Calculated properties

Formula & Space group & Functional & Result \\
\hline
La2Si2O7 (lanthanum disilicate) & C2/m & GGA-PBE & unit cell volume 330.2 Å³; number of atoms in the cell 22 \\
LuSc3In4 & I4/mmm & HSE & unit cell volume (16 atoms) 368.5 Å³ \\
MoCrSiGe & P21 & GGA-PBE & unit cell volume 113.1 Å³; number of formula units Z 2 \\
Mg5NiPt6 & Immm & r²SCAN & unit cell volume (Z = 2) 360.2 Å³ \\
Ru3Pt2Ni & P4/mmm & GGA-PBEsol & unit cell volume 80.41 Å³; number of atoms in the cell 6 \\
Rh3Sn & Pm-3m & GGA-PBE & unit cell volume (Z = 1) 62.00 Å³ \\
Ag3BO3 (silver orthoborate) & R32 & r²SCAN & unit cell volume (hexagonal axes, 21 atoms) 280.6 Å³ \\
Ti8Ta2Nb & C2/m & r²SCAN & unit cell volume (22 atoms) 387.0 Å³ \\
rhombohedral copper scandium oxide & - & HSE & unit cell volume (hexagonal axes, 12 atoms) 153.4 Å³ \\
TiGe2O6 & C2 & r²SCAN & unit cell volume 270.7 Å³; number of atoms in the cell 18; volume per atom 15.04 Å³ \\
Zr8Sn3Ge & I4mm & PET-OMat-S (machine-learned potential) & unit cell volume (24 atoms) 537.0 Å³ \\
ScMgAu2 & P4/mmm & LDA & unit cell volume (Z = 1) 70.21 Å³ \\